DFT results

We ran DFT-r2SCAN on IrTi4Zn3 [Pmmm, no. 47] (remark: doubtful: it relaxed to a cell whose proportions differ from the given one's by over 8%) and found that its lowest optical phonon frequency at Γ (imaginary shown as negative) is 65.86 cm^-1.

When AsGaHK [P3m1, no. 156] is calculated with DFT-PBEsol, the lowest optical phonon frequency at Γ (imaginary shown as negative) is 103.2 cm^-1.